Computed values

Crystal & Space group & Functional & net magnetic moment [μB per formula unit] \\
\hline
LaTiGe & P4/nmm, No. 129 & PBE & 0.16 \\